r2SCAN with HSE06 band edges predicts that N on S's site in CdGaAsS [R3m] has a transition level above valence band (0/-1) of 0.04 eV and a transition level below conduction band (0/-1) of 1.35 eV.

r2SCAN+rVV10 with HSE06 band edges predicts that the Li_Cd defect in tetragonal In2CdGeAs4 [I-42m] has a transition level above valence band (0/-1) of 0.02 eV and a transition level below conduction band (0/-1) of 0.45 eV.

DD-RSH-CAM gives the N_i defect in orthorhombic Ca4CN4 [Pnma] a transition level above valence band (-1/-3) of 2.75 eV and a transition level below conduction band (-1/-3) of 0.67 eV.

HSE06 predicts that interstitial W in wurtzite AlN [P63mc] (remark: further charges may be stable) has a transition level above valence band (+1/0) of 3.79 eV and a transition level below conduction band (+1/0) of 1.81 eV.

r2SCAN+rVV10 with HSE06 band edges gives the Si_Al defect in rhombohedral AlGaSb2 [R3m] a transition level above valence band (+1/0) of 1.04 eV and a transition level below conduction band (+1/0) of 0.01 eV.

r2SCAN+rVV10 with HSE06 band edges gives N on S's site in ZnIn2Se2S2 [P1] (site 1a at 0.35 0.37 0.25) a transition level above valence band (0/-1) of 1.04 eV and a transition level below conduction band (0/-1) of 1.14 eV.

HSE06 gives the V_Ba defect in tetragonal HfBaN2 [P4/nmm] (remark: further charges may be stable) a transition level above valence band (-1/-2) of 0.42 eV and a transition level below conduction band (-1/-2) of 1.87 eV.

r2SCAN with HSE06 band edges predicts that the S_Zn defect in cubic Zn4SeS3 [P-43m] has a transition level above valence band (+2/+1) of 0.12 eV, a transition level below conduction band (+2/+1) of 2.91 eV, a transition level above valence band (+1/0) of 0.70 eV, a transition level below conduction band (+1/0) of 2.33 eV, a transition level above valence band (0/-1) of 1.78 eV and a transition level below conduction band (0/-1) of 1.25 eV.

DD-RSH-CAM predicts that the V_O defect in triclinic TiZr3Pb4O12 [P1] (1a position with (x, y, z) = (0.5, 0.91, 0.01)) (remark: further charges may be stable) has a transition level above valence band (+2/0) of 3.21 eV and a transition level below conduction band (+2/0) of 1.24 eV.

r2SCAN+rVV10 with HSE06 band edges gives the V_Hg defect in cinnabar-type HgSe a transition level above valence band (+2/0) of 0.48 eV, a transition level below conduction band (+2/0) of 0.94 eV, a transition level above valence band (0/-1) of 0.56 eV, a transition level below conduction band (0/-1) of 0.86 eV, a transition level above valence band (-1/-2) of 0.59 eV and a transition level below conduction band (-1/-2) of 0.83 eV.

r2SCAN+rVV10 with HSE06 band edges predicts that Te vacancy in AgGaTeS [I212121] (remark: further charges may be stable) has a transition level above valence band (+2/0) of 0.31 eV, a transition level below conduction band (+2/0) of 1.28 eV, a transition level above valence band (0/-2) of 1.04 eV and a transition level below conduction band (0/-2) of 0.55 eV.

HSE06 predicts that the Cd_i defect in monoclinic CdHgO2 [C2/m] (remark: further charges may be stable; The perfect crystal gains by a distortion that a defect or a carrier set off in the larger supercell, so it is probably unstable at 0 K, and these numbers are for the undistorted form) has a transition level above valence band (+2/+1) of 1.27 eV, a transition level below conduction band (+2/+1) of 0.71 eV, a transition level above valence band (+1/0) of 1.42 eV and a transition level below conduction band (+1/0) of 0.56 eV.

r2SCAN with HSE06 band edges predicts that the C_Si defect in hexagonal Al4SiC4 has a transition level above valence band (+1/0) of 0.42 eV and a transition level below conduction band (+1/0) of 1.51 eV.

r2SCAN with HSE06 band edges gives the Cu_Be defect in orthorhombic BeSeO3·H2O [P212121] a transition level above valence band (+1/0) of 1.03 eV, a transition level below conduction band (+1/0) of 5.55 eV, a transition level above valence band (0/-1) of 3.52 eV, a transition level below conduction band (0/-1) of 3.06 eV, a transition level above valence band (-1/-2) of 4.94 eV and a transition level below conduction band (-1/-2) of 1.64 eV.

r2SCAN gives the N_O–Sr_La complex in hexagonal La2O3 (remark: the host may rearrange around N_O–Sr_La(+2)) a transition level above valence band (+3/+2) of 0.95 eV.

HSE06 predicts that the Sr_i defect in tetragonal perovskite SnSrO3 (remark: further charges may be stable) has a transition level above valence band (+2/+1) of 3.43 eV, a transition level below conduction band (+2/+1) of 0.05 eV, a transition level above valence band (+1/0) of 3.47 eV and a transition level below conduction band (+1/0) of 0.01 eV.